DFT results

When AlB2-type uranium diboride is calculated with rev-vdW-DF2, the unit cell volume (3 atoms) is 32.94 Å³ and the volume per atom is 10.98 Å³.

When SnSH2 (Cm) is calculated with r2SCAN+rVV10 (remark: doubtful: it relaxed to a cell whose proportions differ from the given one's by over 8%), the unit cell volume is 177.2 Å³ and the number of atoms in the cell is 8.

When scheelite-type yttrium vanadate (I41/a) is calculated with HSE06, the unit cell volume (Z = 4) is 282.1 Å³.

When hexagonal Sn5Mg (P-6m2) is calculated with r2SCAN+rVV10, the unit cell volume (Z = 1) is 154.0 Å³.